{"compound": "U2SbTe (001) surface", "space_group": "P4/mmm", "method": "PET-MAD, on structures that it relaxed and DFT didn't", "remark": "on the USb side of (001), next to Sb and U", "MLIP activation barrier Ea for N2 dissociation from the gas phase at MLIP-optimized geometries [eV]": 0.87, "N2 dissociation barrier from the adsorbed state, with energies and relaxed structures from a machine-learned interatomic potential [eV]": 2.04, "N2 dissociation TS energy from a machine-learning potential on structures it optimized [eV]": 0.87, "dissociative adsorption energy of N2 with fragments on neighboring sites, relaxed and evaluated with a machine-learned potential [eV]": -0.44}